Calculated properties

crystal  space group  system  method  remark  net moment [μB/atom]
Y$_2$Sc$_3$Ni$_3$  Pbcm, #57  -  r²SCAN  the magnetic order is undecided  0.1
NiCu$_4$  -  (110) film, thickness ≈ 8 Å, indexed as {210} in the underlying cubic cell, Ru substituted for the outermost Cu  HSE  -  0.7
KSr4P2I3  Immm  -  r²SCAN  -  0.0
LiZn$_3$S$_3$Cl  Pmn2$_1$, #31  -  r2SCAN+rVV10  -  0.0
CrS  P6$_3$/mmc, #194  ε$_{biax}$ = -1.2% in the (0001) plane  GGA-PBEsol  -  0.0
CrMn4Rh10Ga5  R-3m  -  r²SCAN  -  0.0
FeRu$_2$Al$_3$  P4/mmm, #123  -  r²SCAN  -  0.0
Sr$_2$CoZnO$_2$Se$_2$  P3m1, #156  -1% [11-20] uniaxial strain  r2SCAN+rVV10  not the ground state  0.4
YNiAl$_5$  P4/mmm, #123  -  r²SCAN  -  0.0